First-principles data

CaY2S4 (space group Fd-3m) was studied in r2SCAN+rVV10 shifted to the HSE06 gap, where its onset of direct absorption at 10 per μm equals 4.03 eV, its direct absorption at 589 nm equals 0.00 per μm and its efficiency of an ideal solar cell 0.5 μm thick by direct absorption equals 0.5 %.
Within r2SCAN+U shifted to the HSE06 gap, CaF₆K₂V (space group Fm3̄m) is found to have an onset of direct absorption at 10 per μm of 5.93 eV, a direct absorption at 589 nm of 0.00 per μm and an efficiency of an ideal solar cell 0.5 μm thick by direct absorption of 0.0 %.
K4CaU3O12 (space group Im-3m) was studied in r2SCAN shifted to the HSE06 gap, where its onset of direct absorption at 10 per μm equals 4.39 eV, its direct absorption at 589 nm equals 0.00 per μm and its efficiency of an ideal solar cell 0.5 μm thick by direct absorption equals 0.0 %.
Within r2SCAN shifted to the HSE06 gap, fluorite-type F₂Ra is found to have an onset of direct absorption at 10 per μm of 8.77 eV, a direct absorption at 589 nm of 0.00 per μm and an efficiency of an ideal solar cell 0.5 μm thick by direct absorption of 0.0 %.